DFT results

crystal & space group & system & functional & remark & result \\
\hline
LiVSiO4 & Cmcm & - & PBEsol+U+V (each end's U and V by linear response) & - & V$_{avg}$ for 100% Li extraction from PBEsol+U+V 3.85 V \\
intermetallic MnAl$_5$ & P$\bar{6}$2m, No. 189 & neutral manganese monovacancy (V$_{Mn}$), 36-atom cell & DFT (r2SCAN) & doubtful: the moment doesn't fit the electron count, so bands are partly filled on this k-mesh & total magnetization of the cell 4.312 Bohr magnetons; largest on-site spin moment 2.713 Bohr magnetons \\